Q: What does DFT (PBE) give for Co3Zn2Sn (#164)?
A: The unit cell volume is 155.9 Å³ and the number of atoms in the cell is 12.

Q: What does r2SCAN meta-GGA give for Hf2GaN (#166)?
A: The unit cell volume (hexagonal axes, Z = 3) is 184.4 Å³.

Q: What does MACE-MPA-0+D3(BJ) (machine-learned potential) give for W4S3Se5 (#6)?
A: The unit cell volume (12 atoms) is 237.1 Å³ and the volume per atom is 19.76 Å³.

Q: What does DFT-LDA give for Ti2Ru2CoCuAl2 (#115)?
A: The unit cell volume is 102.4 Å³ and the number of atoms in the cell is 8.

Q: What does r2SCAN meta-GGA give for CrSbO4 (#63) (remark: not the ground state)?
A: The unit cell volume (24 atoms) is 293.0 Å³.

Q: What does rev-vdW-DF2 give for cubic perovskite SrTaO3?
A: The unit cell volume (5 atoms) is 65.43 Å³.

Q: What does r2SCAN+U+rVV10 give for Rb2MnCl4 (#139)?
A: The unit cell volume is 403.1 Å³ and the number of formula units Z is 2.

Task: estimate the HSEsol result for K3Ag3P2 (#166).
Answer: unit cell volume (hexagonal axes) 622.6 Å³ and number of formula units Z 3

Task: estimate the DFT-LDA result for InScO3 (P63/mmc).
Answer: unit cell volume 124.4 Å³, number of atoms in the cell 10 and volume per atom 12.44 Å³

Task: estimate the r2SCAN meta-GGA result for Ge7As6 (#12).
Answer: unit cell volume (52 atoms) 1674 Å³

Task: estimate the rev-vdW-DF2 result for CrSbS3 (P3m1).
Answer: unit cell volume (Z = 1) 112.6 Å³ and volume per atom 22.53 Å³

Task: estimate the HSE06 hybrid DFT result for HfRuTiSi2 (I-4m2).
Answer: unit cell volume 156.6 Å³ and number of formula units Z 2

Task: estimate the r2SCAN meta-GGA result for K2TeBr4I2 (C2/m).
Answer: unit cell volume (Z = 2) 683.0 Å³

Task: estimate the r2SCAN+rVV10 result for CaH2S2 (#164).
Answer: unit cell volume (Z = 1) 94.92 Å³

Task: estimate the r2SCAN+rVV10 result for SbP8 (#12).
Answer: unit cell volume 3076 Å³, number of formula units Z 16 and volume per atom 21.36 Å³

Q: What does SevenNet-0 (machine-learned potential) give for InAlBSb3 (Cm)?
A: The unit cell volume (Z = 4) is 648.8 Å³ and the volume per atom is 27.04 Å³.

Q: What does vdW-DF-cx give for SnGeSeTe (R3m)?
A: The unit cell volume (hexagonal axes, 12 atoms) is 321.2 Å³.

Task: estimate the r2SCAN meta-GGA result for MgFeRh4Ga2 (#123).
Answer: unit cell volume 108.9 Å³ and number of formula units Z 1

Q: What does DFT (PBE) give for Na2CrF4 (#14)?
A: The unit cell volume is 190.0 Å³ and the number of atoms in the cell is 14.

Task: estimate the DFT (PBEsol) result for Pb4Hg2S3Se3 (#12).
Answer: unit cell volume (24 atoms) 604.2 Å³ and volume per atom 25.17 Å³

Q: What does r2SCAN meta-GGA give for Mg6GaAl (P4/mmm)?
A: The unit cell volume is 163.1 Å³ and the number of formula units Z is 1.

Task: estimate the DFT (PBE) result for Na5MgSiAs (P-3m1).
Answer: unit cell volume (16 atoms) 393.0 Å³

Task: estimate the PET-OMat-S (machine-learned potential) result for RhNi3Al4 (P4/mmm).
Answer: unit cell volume (8 atoms) 99.65 Å³

Task: estimate the HSE06 hybrid DFT result for Ca4N2HI (#166).
Answer: unit cell volume (hexagonal axes, 24 atoms) 464.7 Å³

Task: estimate the r2SCAN meta-GGA result for Ni6InTe2 (#107).
Answer: unit cell volume (18 atoms) 272.3 Å³

Q: What does HSE06 hybrid DFT give for CsCl-type TaMo?
A: The unit cell volume is 33.01 Å³ and the number of formula units Z is 1.

Q: What does PET-OMat-S (machine-learned potential) give for LiCa2Mg2B3N6 (#69)?
A: The unit cell volume is 645.0 Å³ and the number of formula units Z is 4.

Task: estimate the DFT (PBEsol) result for CoGe (#194).
Answer: unit cell volume (Z = 2) 53.09 Å³

Q: What does r2SCAN meta-GGA give for Ca3GeO5 (#215)?
A: The unit cell volume is 129.0 Å³ and the number of atoms in the cell is 9.

Task: estimate the DFT-LDA result for Ag2Se3 (R-3m).
Answer: unit cell volume (hexagonal axes) 295.1 Å³ and number of formula units Z 3

Task: estimate the MACE-MPA-0 (machine-learned potential) result for Ga4AlBN6 (Cm).
Answer: unit cell volume 250.9 Å³ and number of atoms in the cell 24

Task: estimate the r2SCAN+rVV10 result for Tm2Te4O11 (C2/c).
Answer: unit cell volume (68 atoms) 937.7 Å³